## LiBeCl$_{3}$ (space group C2/m)
r2SCAN0 results
volume of the conventional unit cell: 442.0 Å³
number of formula units Z: 4

## Au2CdSiTe4 (space group I-42m)
PET-OMAD-S (machine-learned potential) results
volume of the conventional unit cell (Z = 2): 485.8 Å³

## In$_{4}$BN$_{2}$Sb$_{3}$ (space group R3m)
r²SCAN results
volume of the conventional unit cell (hexagonal axes, Z = 3): 683.9 Å³

## GeSiO4 (space group C2221)
GGA-PBEsol results
volume of the conventional unit cell: 349.1 Å³
number of atoms in the cell: 24

## SnPb2STe2 (space group Imm2)
PET-MAD-S 1.6 (machine-learned potential) results
volume of the conventional unit cell: 377.5 Å³
number of formula units Z: 2
volume per atom: 31.46 Å³

## InMo$_{3}$Se$_{3}$ (space group P6$_{3}$/m)
r2SCAN+rVV10 results
volume of the conventional unit cell: 307.0 Å³
number of atoms in the cell: 14

## NbFe$_{2}$Rh$_{3}$ (space group P4/nmm)
r²SCAN results
volume of the conventional unit cell: 167.8 Å³
number of atoms in the cell: 12

## NaLaSn$_{2}$(P$_{2}$S$_{6}$)$_{2}$ (space group P1)
r²SCAN results
volume of the conventional unit cell: 466.8 Å³
number of formula units Z: 1
volume per atom: 23.34 Å³